When orthorhombic PtIn3 in No. 63 is calculated with DFT-r2SCAN, the interband part of Im ε(ω) at a photon energy of 0.5 eV is 61, the interband part of Im ε(ω) at a photon energy of 0.75 eV is 53, the interband part of Im ε(ω) at a photon energy of 1 eV is 52, the interband part of Im ε(ω) at a photon energy of 1.25 eV is 45, the interband part of Im ε(ω) at a photon energy of 1.5 eV is 47 and the interband part of Im ε(ω) at a photon energy of 2 eV is 28. When tetragonal Y2AuAl in No. 123 is calculated with DFT-r2SCAN, the interband part of Im ε(ω) at a photon energy of 0.5 eV is 23, the interband part of Im ε(ω) at a photon energy of 0.75 eV is 15, the interband part of Im ε(ω) at a photon energy of 1 eV is 19, the interband part of Im ε(ω) at a photon energy of 1.25 eV is 21, the interband part of Im ε(ω) at a photon energy of 1.5 eV is 19 and the interband part of Im ε(ω) at a photon energy of 2 eV is 17. We ran DFT-r2SCAN on monoclinic Sr2PtGe2 in No. 12 and found that its interband part of Im ε(ω) at a photon energy of 3 eV is 9.6 and its interband part of Im ε(ω) at a photon energy of 5 eV is 6.5. When trigonal PtAgSn2 in No. 164 is calculated with DFT-r2SCAN, the interband part of Im ε(ω) at a photon energy of 0.5 eV is 41, the interband part of Im ε(ω) at a photon energy of 0.75 eV is 51, the interband part of Im ε(ω) at a photon energy of 1 eV is 42, the interband part of Im ε(ω) at a photon energy of 1.25 eV is 30, the interband part of Im ε(ω) at a photon energy of 1.5 eV is 30 and the interband part of Im ε(ω) at a photon energy of 2 eV is 19. We ran DFT-r2SCAN on ZrRh in Pm-3m and found that its interband part of Im ε(ω) at a photon energy of 0.5 eV is 26, its interband part of Im ε(ω) at a photon energy of 0.75 eV is 24, its interband part of Im ε(ω) at a photon energy of 1 eV is 25, its interband part of Im ε(ω) at a photon energy of 1.25 eV is 15, its interband part of Im ε(ω) at a photon energy of 1.5 eV is 9.3 and its interband part of Im ε(ω) at a photon energy of 2 eV is 8.8. When SrPd2GeSi in I4mm is calculated with DFT-r2SCAN, the interband part of Im ε(ω) at a photon energy of 0.5 eV is 59, the interband part of Im ε(ω) at a photon energy of 0.75 eV is 29, the interband part of Im ε(ω) at a photon energy of 1 eV is 18, the interband part of Im ε(ω) at a photon energy of 1.25 eV is 14, the interband part of Im ε(ω) at a photon energy of 1.5 eV is 11 and the interband part of Im ε(ω) at a photon energy of 2 eV is 9.0. When hexagonal AlBC in No. 187 is calculated with DFT-r2SCAN, the interband part of Im ε(ω) at a photon energy of 0.5 eV is 0.78, the interband part of Im ε(ω) at a photon energy of 0.75 eV is 3.0, the interband part of Im ε(ω) at a photon energy of 1 eV is 5.2, the interband part of Im ε(ω) at a photon energy of 1.25 eV is 8.2, the interband part of Im ε(ω) at a photon energy of 1.5 eV is 20 and the interband part of Im ε(ω) at a photon energy of 2 eV is 22. When rhombohedral Nb3V3Sb2 in No. 155 is calculated with DFT-r2SCAN, the interband part of Im ε(ω) at a photon energy of 3 eV is 18 and the interband part of Im ε(ω) at a photon energy of 5 eV is 8.6. When PdInBi3 in C2/m is calculated with r2SCAN+rVV10, the interband part of Im ε(ω) at a photon energy of 0.5 eV is 105, the interband part of Im ε(ω) at a photon energy of 0.75 eV is 76, the interband part of Im ε(ω) at a photon energy of 1 eV is 55, the interband part of Im ε(ω) at a photon energy of 1.25 eV is 47, the interband part of Im ε(ω) at a photon energy of 1.5 eV is 42 and the interband part of Im ε(ω) at a photon energy of 2 eV is 32. We ran DFT-r2SCAN on tetragonal Sc3ZrCo4 in No. 123 and found that its interband part of Im ε(ω) at a photon energy of 3 eV is 20 and its interband part of Im ε(ω) at a photon energy of 5 eV is 10. We ran DFT-r2SCAN on tetragonal Ca2IrPt3Ge4 in No. 115 and found that its interband part of Im ε(ω) at a photon energy of 3 eV is 7.3 and its interband part of Im ε(ω) at a photon energy of 5 eV is 6.9. When tetragonal Ta3VMn4 in No. 123 is calculated with DFT-r2SCAN, the interband part of Im ε(ω) at a photon energy of 0.5 eV is 37, the interband part of Im ε(ω) at a photon energy of 0.75 eV is 26, the interband part of Im ε(ω) at a photon energy of 1 eV is 25, the interband part of Im ε(ω) at a photon energy of 1.25 eV is 33, the interband part of Im ε(ω) at a photon energy of 1.5 eV is 31 and the interband part of Im ε(ω) at a photon energy of 2 eV is 27. When Mo2MnFe3 in P63/mmc is calculated with DFT-r2SCAN, the interband part of Im ε(ω) at a photon energy of 0.5 eV is 99, the interband part of Im ε(ω) at a photon energy of 0.75 eV is 79, the interband part of Im ε(ω) at a photon energy of 1 eV is 55, the interband part of Im ε(ω) at a photon energy of 1.25 eV is 49, the interband part of Im ε(ω) at a photon energy of 1.5 eV is 43 and the interband part of Im ε(ω) at a photon energy of 2 eV is 33. We ran r2SCAN+rVV10 on cubic PtBi3 in No. 204 and found that its interband part of Im ε(ω) at a photon energy of 3 eV is 13 and its interband part of Im ε(ω) at a photon energy of 5 eV is 5.9. We ran DFT-r2SCAN on tetragonal Na6BaHg2 in No. 123 and found that its interband part of Im ε(ω) at a photon energy of 3 eV is 0.99 and its interband part of Im ε(ω) at a photon energy of 5 eV is 1.4. When orthorhombic YCu6Zn6 in No. 71 is calculated with DFT-r2SCAN, the interband part of Im ε(ω) at a photon energy of 0.5 eV is 178, the interband part of Im ε(ω) at a photon energy of 0.75 eV is 93, the interband part of Im ε(ω) at a photon energy of 1 eV is 52, the interband part of Im ε(ω) at a photon energy of 1.25 eV is 28, the interband part of Im ε(ω) at a photon energy of 1.5 eV is 18 and the interband part of Im ε(ω) at a photon energy of 2 eV is 12. When rhombohedral SrCa2Ag2Sn2 in No. 166 is calculated with DFT-r2SCAN, the interband part of Im ε(ω) at a photon energy of 3 eV is 12 and the interband part of Im ε(ω) at a photon energy of 5 eV is 4.9. We ran DFT-r2SCAN on orthorhombic SrAu5Al3 in No. 63 and found that its interband part of Im ε(ω) at a photon energy of 0.5 eV is 80, its interband part of Im ε(ω) at a photon energy of 0.75 eV is 54, its interband part of Im ε(ω) at a photon energy of 1 eV is 41, its interband part of Im ε(ω) at a photon energy of 1.25 eV is 35, its interband part of Im ε(ω) at a photon energy of 1.5 eV is 33 and its interband part of Im ε(ω) at a photon energy of 2 eV is 19. When Nb12PtGa3 in Pmmm is calculated with DFT-r2SCAN, the interband part of Im ε(ω) at a photon energy of 3 eV is 20 and the interband part of Im ε(ω) at a photon energy of 5 eV is 11. We ran DFT-r2SCAN on monoclinic MgPd5As2 in No. 12 and found that its interband part of Im ε(ω) at a photon energy of 0.5 eV is 66, its interband part of Im ε(ω) at a photon energy of 0.75 eV is 53, its interband part of Im ε(ω) at a photon energy of 1 eV is 34, its interband part of Im ε(ω) at a photon energy of 1.25 eV is 30, its interband part of Im ε(ω) at a photon energy of 1.5 eV is 25 and its interband part of Im ε(ω) at a photon energy of 2 eV is 17. We ran DFT-r2SCAN on monoclinic tungsten mononitride in No. 8 and found that its interband part of Im ε(ω) at a photon energy of 0.5 eV is 15, its interband part of Im ε(ω) at a photon energy of 0.75 eV is 12, its interband part of Im ε(ω) at a photon energy of 1 eV is 12, its interband part of Im ε(ω) at a photon energy of 1.25 eV is 16, its interband part of Im ε(ω) at a photon energy of 1.5 eV is 13 and its interband part of Im ε(ω) at a photon energy of 2 eV is 12. When tetragonal CuAgSb in No. 139 is calculated with DFT-r2SCAN, the interband part of Im ε(ω) at a photon energy of 3 eV is 13 and the interband part of Im ε(ω) at a photon energy of 5 eV is 6.0. We ran DFT-r2SCAN on tetragonal Sc4PtAg3 in No. 123 and found that its interband part of Im ε(ω) at a photon energy of 3 eV is 6.8 and its interband part of Im ε(ω) at a photon energy of 5 eV is 7.9. When cubic La2Y2Rh3 in No. 199 is calculated with DFT-r2SCAN, the interband part of Im ε(ω) at a photon energy of 0.5 eV is 55, the interband part of Im ε(ω) at a photon energy of 0.75 eV is 39, the interband part of Im ε(ω) at a photon energy of 1 eV is 41, the interband part of Im ε(ω) at a photon energy of 1.25 eV is 26, the interband part of Im ε(ω) at a photon energy of 1.5 eV is 27 and the interband part of Im ε(ω) at a photon energy of 2 eV is 23. We ran DFT-r2SCAN on rhombohedral Ba2In15Sn2 in No. 166 and found that its interband part of Im ε(ω) at a photon energy of 0.5 eV is 231, its interband part of Im ε(ω) at a photon energy of 0.75 eV is 129, its interband part of Im ε(ω) at a photon energy of 1 eV is 78, its interband part of Im ε(ω) at a photon energy of 1.25 eV is 53, its interband part of Im ε(ω) at a photon energy of 1.5 eV is 39 and its interband part of Im ε(ω) at a photon energy of 2 eV is 24. When Ba3Pt7Al2 in R-3m is calculated with DFT-r2SCAN, the interband part of Im ε(ω) at a photon energy of 3 eV is 9.6 and the interband part of Im ε(ω) at a photon energy of 5 eV is 6.5. We ran DFT-r2SCAN on tetragonal Y5Au2Sb in No. 140 and found that its interband part of Im ε(ω) at a photon energy of 3 eV is 7.6 and its interband part of Im ε(ω) at a photon energy of 5 eV is 6.9. We ran DFT-r2SCAN on LaRu2P2 in I4/mmm and found that its interband part of Im ε(ω) at a photon energy of 3 eV is 12 and its interband part of Im ε(ω) at a photon energy of 5 eV is 9.7. We ran DFT-r2SCAN on monoclinic Zr5TiRh6 in No. 12 and found that its interband part of Im ε(ω) at a photon energy of 0.5 eV is 51, its interband part of Im ε(ω) at a photon energy of 0.75 eV is 41, its interband part of Im ε(ω) at a photon energy of 1 eV is 34, its interband part of Im ε(ω) at a photon energy of 1.25 eV is 29, its interband part of Im ε(ω) at a photon energy of 1.5 eV is 26 and its interband part of Im ε(ω) at a photon energy of 2 eV is 24. When tetragonal ScTi2Rh3 in No. 123 is calculated with DFT-r2SCAN, the interband part of Im ε(ω) at a photon energy of 0.5 eV is 70, the interband part of Im ε(ω) at a photon energy of 0.75 eV is 35, the interband part of Im ε(ω) at a photon energy of 1 eV is 27, the interband part of Im ε(ω) at a photon energy of 1.25 eV is 28, the interband part of Im ε(ω) at a photon energy of 1.5 eV is 23 and the interband part of Im ε(ω) at a photon energy of 2 eV is 17. We ran DFT-r2SCAN on Sr4YIn5 in P4/mmm and found that its interband part of Im ε(ω) at a photon energy of 3 eV is 6.3 and its interband part of Im ε(ω) at a photon energy of 5 eV is 4.9. When PrMgSn in I4/mmm is calculated with DFT-r2SCAN, the interband part of Im ε(ω) at a photon energy of 3 eV is 15 and the interband part of Im ε(ω) at a photon energy of 5 eV is 6.9.